[HSE06@PBE] vacancy-ordered double perovskite Rb2PtBr6 [Fm-3m]: computed bandgap = 2.14 eV
[r²SCAN] Cr₂MnAl [P4mm]: absorption cross section per particle volume (C_abs/V) for a small sphere immersed in water, 400 to 700 nm = 10 μm²/μm³, absorption cross section per particle volume (C_abs/V) for a small sphere immersed in water, 700 to 1350 nm = 4.9 μm²/μm³
[r²SCAN] Ca₂YAgS₄ [P2/m]: stiffness matrix element C44 = 30.6 GPa, stiffness matrix element C55 = 34.3 GPa, stiffness matrix element C66 = 38.3 GPa, stiffness matrix element C15 = -7.8 GPa, stiffness matrix element C25 = 2.9 GPa, stiffness matrix element C35 = -0.3 GPa
[r²SCAN] Ba₃Mg₇Al₂ [R3̄m]: ΔHf = -0.08 eV per atom
[r2SCAN+U+rVV10] CdCl2-type CoCl2 [R-3m], at 600 K: median group velocity of heat-carrying phonons along the direction of lowest thermal conductivity = 1.6 km/s, median heat-carrier lifetime in the least thermally conductive direction = 10 ps
[r²SCAN] Y₈PdGa₂ [C2/m]: stiffness matrix element C11 = 77.1 GPa, stiffness matrix element C12 = 38.0 GPa, stiffness matrix element C13 = 40.5 GPa, stiffness matrix element C22 = 85.5 GPa, stiffness matrix element C23 = 48.8 GPa, stiffness matrix element C33 = 76.2 GPa
[r2SCAN+rVV10] C₅H₄BrClCuN [P2₁/c]: NN H–C separation = 1.08 Å, NN N–C separation = 1.34 Å, C–C nearest-neighbor distance = 1.38 Å, NN C–Cl separation = 1.73 Å, NN N–Cu separation = 1.99 Å, NN Cu–Br separation = 2.46 Å
[r²SCAN] Ni2Pd3Pt3 [Pmmm]: magnetic moment on the nickel atom = 1.09 μ_B
[r²SCAN] Sr2MgPt3Sn4 [P-4m2]: Fermi-level DOS including spin-orbit effects = 0.45 per eV per atom
[r²SCAN] MgZrBi [P4/nmm]: ratio of the two largest principal plasma energies (smaller/larger) = 1, flat-surface solar absorptance = 55 %, T_vis (daylight, 200 nm thick film) = 0.00 %, negative of the ratio of the real to the imaginary part of the permittivity at 555 nm = 0.00, reflectance R at λ = 555 nm = 48 %, reflectance contrast between polarisations at 555 nm = 6 points
[HSE] BaEu3Zn2 [P4mm]: c13 = 8.38 GPa, c33 = 30.71 GPa, c44 = 12.23 GPa, largest local magnetic moment (spin contribution) = 7.102 μ_B, isotropic Poisson ratio (VRH) = 0.189, speed of sound (longitudinal, polycrystalline) = 2.577 km/s
[HSE] LaCuSe₂ [P3m1]: computed direct band gap = 2.51 eV, computed electronic band gap Eg with SOC included = 2.08 eV
[r²SCAN] MoRhP [P6̄2m]: ρλ along the worst axis = 33.3 ×10⁻¹⁶ Ω m²
[r²SCAN] Mg₃Rh₂ [P4/mbm]: CIE L* = 77, color coordinate a* = 3, CIE 1976 b* coordinate = 5, CIE 1976 a,b chroma = 6
[r²SCAN] Chevrel-phase TmMo₆S₈: Drude plasma frequency = 1.50 eV, root-mean-square Fermi velocity = 2.09 ×10⁵ m/s, ρ·λ = 46.9 ×10⁻¹⁶ Ω m², lowest plasma frequency ωp = 1.03 eV, ħω_p (max) = 2.15 eV, ρλ product along the best axis = 22.6 ×10⁻¹⁶ Ω m²
[r2SCAN+rVV10 with HSE06 band edges] BiIn₃Te₆ [P2₁/m], Inᵢ, at the allowed chemical potentials that minimize its formation energy: defect formation energy of the +2 charge state for EF at the valence band edge = 1.12 eV, defect formation energy of the +1 charge state for EF at the valence band edge = 0.99 eV, defect formation energy of the 0 charge state for EF at the valence band edge = 1.23 eV, defect formation energy of the -1 charge state for EF at the valence band edge = 1.57 eV
[r2SCAN+rVV10] K₃P₂ [C2/c]: P–P nearest-neighbor distance = 2.17 Å, NN K–P separation = 3.25 Å, K–K nearest-neighbor distance = 3.35 Å
[r²SCAN] Cu3Au7 [C2/m]: interband imaginary permittivity ε″ at 0.5 eV = 68, interband imaginary permittivity ε″ at 0.75 eV = 20, interband imaginary permittivity ε″ at 1 eV = 8.3, interband imaginary permittivity ε″ at 1.25 eV = 4.0, interband imaginary permittivity ε″ at 1.5 eV = 2.2, interband imaginary permittivity ε″ at 2 eV = 6.2
[r²SCAN] SrRhPdSi₂ [I4̄m2]: interband imaginary permittivity ε″ at 0.5 eV = 71, interband imaginary permittivity ε″ at 0.75 eV = 45, interband imaginary permittivity ε″ at 1 eV = 26, interband imaginary permittivity ε″ at 1.25 eV = 17, interband imaginary permittivity ε″ at 1.5 eV = 13, interband imaginary permittivity ε″ at 2 eV = 9.3
[r2SCAN+U] FeAlO₃ [R3̄]: magnetic moment per atom = 0.00 μ_B/atom; vs experiment: FeAlO3 (orthorhombic, Pna21): saturation moment per atom 0.08 μB (powder, approximate, spontaneous magnetization per Fe)
[PET-MAD-S 1.6 (machine-learned potential)] Sn₂Hg₂S₃Te [R3m]: lowest zone-center optical phonon frequency (negative if imaginary) = -28.51 cm⁻¹
[r²SCAN] Bi2TiO5 [Cmc21]: Bi 6s PDOS per atom integrated over occupied states = 1.7, occupied Bi 6s band center relative to the valence band maximum = -7.90 eV, Bi 6p PDOS per atom integrated over occupied states = 1.3, occupied Bi 6p band center relative to the valence band maximum = -3.32 eV, Ti 3d PDOS per atom integrated over occupied states = 2.1, occupied Ti 3d band center relative to the valence band maximum = -3.07 eV
[HSE] non-crystalline aluminum-oxygen (40 at.% Al and 60 at.% O), Hf_Al, site average (remark: this method missed its lab check; a learned potential made the glass; only 1 of 6 sites gave a value): vertical (Franck–Condon) +1 → 0 transition level above the VBM = 5.78 eV, Ec − E_vert(+1→0) = -0.11 eV, vertical (Franck–Condon) 0 → -1 transition level above the VBM = 5.89 eV, Ec − E_vert(0→-1) = -0.58 eV
[PET-OMat-S (machine-learned potential)] Ni₄Ag [R3̄m]: lowest zone-center optical phonon frequency (negative if imaginary) = 63.10 cm⁻¹